| Compound | Symmetry | Theory | Result |
|---|---|---|---|
| V3RuP4 | Cmce, No. 64 | DFT (r2SCAN) | volume of the conventional unit cell (Z = 4) 427.8 Å³ |
| ZrIn3N4 | Pm-3m, No. 221 | PET-MAD-S 1.6 (machine-learned potential) | volume of the conventional unit cell 100.9 Å³; number of atoms in the cell 8; volume per atom 12.61 Å³ |